DFT results

Compound & Space group & Functional & Result \\
\hline
orthorhombic Ca$_{3}$Ag$_{5}$Ga$_{6}$ & Immm & DFT (r2SCAN) & ΔE$_{hull}$ 81 meV/atom; E$_{coh}$ 2.99 eV/atom; density of states at the Fermi level 0.34 per eV per atom; unrenormalized Sommerfeld coefficient γ$_{0}$ 11.3 mJ/(mol K²); D$_{calc}$ 6.37 g/cc \\
monoclinic CsNaReS$_{4}$ & P2$_{1}$/m & r2SCAN+rVV10 & ΔE$_{hull}$ 57 meV/atom; E$_{coh}$ 4.05 eV/atom; density of states at the Fermi level 0.41 per eV per atom; unrenormalized Sommerfeld coefficient γ$_{0}$ 6.79 mJ/(mol K²); D$_{calc}$ 4.02 g/cc; formation energy per atom including spin-orbit coupling -0.864 eV/atom \\
orthorhombic PtCuSi & Pnma & DFT (r2SCAN) & ΔE$_{hull}$ 70 meV/atom; E$_{coh}$ 5.14 eV/atom; density of states at the Fermi level 0.28 per eV per atom; unrenormalized Sommerfeld coefficient γ$_{0}$ 1.95 mJ/(mol K²); D$_{calc}$ 11.05 g/cc; formation energy per atom including spin-orbit coupling -0.379 eV/atom \\
orthorhombic Ba$_{2}$Au$_{5}$Ga$_{3}$ & Ibam & DFT (r2SCAN) & ΔE$_{hull}$ 12 meV/atom; E$_{coh}$ 3.59 eV/atom; density of states at the Fermi level 0.50 per eV per atom; unrenormalized Sommerfeld coefficient γ$_{0}$ 11.8 mJ/(mol K²); D$_{calc}$ 10.49 g/cc; formation energy per atom including spin-orbit coupling -0.626 eV/atom \\
monoclinic SrPdAu & C2/m & DFT (r2SCAN) & ΔE$_{hull}$ 58 meV/atom; E$_{coh}$ 3.78 eV/atom; density of states at the Fermi level 0.35 per eV per atom; unrenormalized Sommerfeld coefficient γ$_{0}$ 2.46 mJ/(mol K²); D$_{calc}$ 9.24 g/cc; formation energy per atom including spin-orbit coupling -0.664 eV/atom \\
orthorhombic LaZn$_{2}$Al & Amm2 & DFT (r2SCAN) & ΔE$_{hull}$ 73 meV/atom; E$_{coh}$ 3.01 eV/atom; density of states at the Fermi level 0.30 per eV per atom; unrenormalized Sommerfeld coefficient γ$_{0}$ 2.88 mJ/(mol K²); D$_{calc}$ 5.96 g/cc \\
tetragonal Mn$_{2}$CoGaC & P4/mmm & DFT (r2SCAN) & ΔE$_{hull}$ 138 meV/atom; E$_{coh}$ 4.41 eV/atom; density of states at the Fermi level 0.44 per eV per atom; unrenormalized Sommerfeld coefficient γ$_{0}$ 5.20 mJ/(mol K²); D$_{calc}$ 7.06 g/cc \\
monoclinic MnAlTe$_{4}$ & P2/m & r2SCAN+rVV10 & ΔE$_{hull}$ 74 meV/atom; E$_{coh}$ 3.22 eV/atom; density of states at the Fermi level 0.44 per eV per atom; unrenormalized Sommerfeld coefficient γ$_{0}$ 6.24 mJ/(mol K²); D$_{calc}$ 6.12 g/cc; formation energy per atom including spin-orbit coupling -0.357 eV/atom \\
Ba2Sr3Al5Ge & P-6m2 & DFT (r2SCAN) & ΔE$_{hull}$ 18 meV/atom; E$_{coh}$ 3.23 eV/atom; density of states at the Fermi level 0.26 per eV per atom; unrenormalized Sommerfeld coefficient γ$_{0}$ 6.6 mJ/(mol K²); D$_{calc}$ 3.84 g/cc \\
trigonal Ba$_{6}$PdPt & P$\bar{3}$1c & DFT (r2SCAN) & ΔE$_{hull}$ 20 meV/atom; E$_{coh}$ 3.20 eV/atom; density of states at the Fermi level 0.74 per eV per atom; unrenormalized Sommerfeld coefficient γ$_{0}$ 13.92 mJ/(mol K²); D$_{calc}$ 4.66 g/cc; formation energy per atom including spin-orbit coupling -0.428 eV/atom \\
tetragonal LaNiPtGa$_{2}$ & P4/nmm & DFT (r2SCAN) & ΔE$_{hull}$ 8 meV/atom; E$_{coh}$ 4.83 eV/atom; density of states at the Fermi level 0.59 per eV per atom; unrenormalized Sommerfeld coefficient γ$_{0}$ 6.90 mJ/(mol K²); D$_{calc}$ 9.54 g/cc; formation energy per atom including spin-orbit coupling -0.836 eV/atom \\
rhombohedral Sn$_{7}$Te$_{10}$ & R$\bar{3}$m & r2SCAN+rVV10 & ΔE$_{hull}$ 2 meV/atom; E$_{coh}$ 3.14 eV/atom; density of states at the Fermi level 0.48 per eV per atom; unrenormalized Sommerfeld coefficient γ$_{0}$ 19.2 mJ/(mol K²); D$_{calc}$ 6.49 g/cc; formation energy per atom including spin-orbit coupling -0.236 eV/atom \\